At the r²SCAN level, AuInS2 (space group P63/mmc) shows a magnetization M of 0.00 μB/atom.
At the r2SCAN+rVV10 level, monoclinic LiAg2VO4 (space group Pc) shows a magnetization M of 0.00 μB/atom.
According to vdW-DF-cx, hexagonal Ta2TeSe3 (space group P6_3mc) (remark: the magnetic order is undecided) has a magnetization M of 0.07 μB/atom.
According to r²SCAN, LiLuGe (space group P63mc) has a magnetization M of 0.00 μB/atom.
At the PBEsol level, cubic Zr3TiN4 (space group Pm-3m) shows a magnetization M of 0.00 μB/atom.
At the r²SCAN level, hexagonal Lu3CuZn2In3 (space group P-62m) shows a magnetization M of 0.00 μB/atom.
At the r2SCAN+U level, tetragonal Ca3CoFe4O12 (space group I4_1/acd) shows a magnetization M of 0.15 μB/atom.
According to r2SCAN+rVV10, monoclinic Na3Sb2Br9 (space group C2) has a magnetization M of 0.00 μB/atom.
At the LDA level, tetragonal Ti5NiBi2 (space group I4/mcm) shows a magnetization M of 0.00 μB/atom.
According to r2SCAN+rVV10, tetragonal TaW4S (space group P4/nmm) has a magnetization M of 0.00 μB/atom.
According to r2SCAN+rVV10, trigonal SbAs2Se3Cl3 (space group P31m) has a magnetization M of 0.00 μB/atom.
According to r²SCAN, tetragonal CsScO2 (space group I-42d) has a magnetization M of 0.00 μB/atom.
At the r²SCAN level, orthorhombic Li7N2Cl (space group Cmcm) shows a magnetization M of 0.00 μB/atom.
According to r2SCAN+U, SrCoCl4 (space group I41/a) has a magnetization M of 0.00 μB/atom.
According to PBE, hexagonal BaPdO3 (space group P6_3/mmc) has a magnetization M of 0.00 μB/atom.
At the r2SCAN+D4 level, triclinic SbSBrCl6 (space group P-1) shows a magnetization M of 0.00 μB/atom.
According to r²SCAN, orthorhombic LiHo2Ni2B6 (space group Cmmm) (remark: 4f moments left out) has a magnetization M of 0.00 μB/atom.
At the optB86b-vdW level, monoclinic (NO2)H4F5 (space group C2) shows a magnetization M of 0.00 μB/atom.
At the r²SCAN level, tetragonal HfMn4P2 (space group P4_2/mnm) shows a magnetization M of 0.00 μB/atom.
According to PBE, hexagonal La7Pt8Bi3 (space group P6/mmm) has a magnetization M of 0.00 μB/atom.
According to r2SCAN+U, RbFe2Cl6 (space group P-6m2) has a magnetization M of 0.00 μB/atom.
At the r²SCAN level, monoclinic Li2AgTaO4 (space group P2/c) shows a magnetization M of 0.00 μB/atom.
According to HSE06, monoclinic yttrium orthoniobate has a magnetization M of 0.00 μB/atom.
According to PBE, cubic YAlF6 (space group Fm-3m) has a magnetization M of 0.00 μB/atom.